{"formula": "Ca₅(PO₄)₃", "sg": "P6₃/m", "xc": "r2SCAN meta-GGA", "ε″ (interband, 0.5 eV)": 0.00, "ε″ (interband, 0.75 eV)": 0.00, "ε″ (interband, 1 eV)": 0.00, "ε″ (interband, 1.25 eV)": 0.00, "ε″ (interband, 1.5 eV)": 0.00, "ε″ (interband, 2 eV)": 0.00}
{"formula": "Mg(HSO4)2", "sg": "P21/c", "xc": "HSE06 hybrid DFT", "optical permittivity ε_opt": 2.26, "n": 1.50, "optical birefringence": 0.047, "below-gap reflectance": 0.040, "electronic polarizability α_e [Å³ per formula unit]": 10.3}
{"formula": "Ca3P2", "sg": "C2/m", "case": "at 300 K", "xc": "r²SCAN+rVV10", "κ_L along a [W/mK]": 2.6, "lattice thermal conductivity along the b axis [W/mK]": 3.0, "phonon thermal conductivity parallel to c [W/mK]": 2.6}
{"formula": "wurtzite gallium nitride", "sg": "P6₃mc", "case": "Al_Ga-Va_Ga pair", "xc": "r2SCAN meta-GGA", "trap level E_t − E_v (+1/0) [eV]": 0.02, "trap level E_t − E_v (0/-1) [eV]": 0.94, "trap level E_t − E_v (-1/-2) [eV]": 1.35, "trap level E_t − E_v (-2/-3) [eV]": 1.74}
{"formula": "ZrBrCl", "case": "atomically thin sheet", "xc": "optB86b-vdW", "remark": "doubtful", "electron affinity [eV]": 3.24}
{"formula": "AgAl0.375Ga0.625Se2", "sg": "I-42d", "case": "random alloy", "xc": "HSE06 hybrid DFT", "bandgap calculated with spin–orbit coupling (SOC) [eV]": 1.67, "calculated bandgap bowing coefficient b [eV]": 0.16}
{"formula": "Pb5SeTe4", "sg": "C2/m", "case": "+2% biaxial strain in the (010) plane", "xc": "r2SCAN meta-GGA", "E_strain [meV per atom]": 6.746, "mean biaxial stress (tension positive) [GPa]": 1.555}
{"formula": "YAuGe", "sg": "P-62m", "xc": "r2SCAN meta-GGA", "ε″ (interband, 3 eV)": 21, "ε″ (interband, 5 eV)": 7.0}
{"formula": "CaLa3Co2O8", "sg": "Cm", "xc": "r²SCAN+U", "∂E_g/∂p [meV/GPa]": -4.0, "calculated bandgap volume deformation potential α_V [eV]": 0.55, "calculated slope of the minimum direct gap vs. ln(V/V_0) [eV]": 0.74, "logarithmic volume derivative of the magnetic moment": 0.20, "bulk modulus [GPa]": 138}
{"formula": "α-quartz SiO2", "sg": "P3221", "case": "Mg on Si's site next to interstitial Li", "xc": "PBE0", "trap level E_t − E_v (+1/0) [eV]": 1.53, "trap level E_t − E_v (0/-1) [eV]": 2.39}
{"formula": "Fe₄Si", "sg": "I4/m", "xc": "r2SCAN meta-GGA", "remark": "not an altermagnet", "current spin polarization along the optimal direction [%]": 0.00, "maximal altermagnetic spin-splitting energy [eV]": 0.00, "mean altermagnetic spin-splitting energy ⟨ΔE⟩ [eV]": 0.000}
{"formula": "YFe3CoB", "sg": "P6/mmm", "xc": "r2SCAN meta-GGA", "average Bader charge of Y [e]": 1.66, "average Bader charge of Fe [e]": -0.05, "average Bader charge of Co [e]": -0.53, "average Bader charge of B [e]": -0.97}
{"formula": "W₄Cr₉", "sg": "R3̄m", "xc": "r²SCAN + SOC", "MAE density [MJ/m³]": -3.67, "magnetocrystalline anisotropy energy [meV per magnetic atom]": -1.9}
{"formula": "MnRh6Al5", "sg": "Cmmm", "xc": "r2SCAN meta-GGA", "total magnetic moment per atom [μ_B/atom]": 0.39}
{"formula": "Ni₂CuZn", "sg": "C2/m", "case": "keeping the Ir₂CuZn lattice", "xc": "r2SCAN meta-GGA", "softest optical mode frequency at q = 0 (negative if unstable) [cm^-1]": 104.5}
{"formula": "blödite-type Na₂Cd(SO₄)₂·4H₂O", "xc": "r²SCAN + SOC", "hole-band spin splitting [meV]": 0.00, "k-linear spin-splitting coefficient of the valence band [eV Å]": 0.00, "spin splitting of the conduction band [meV]": 0.00, "coefficient α of the linear-in-k spin splitting in the conduction band [eV Å]": 0.00}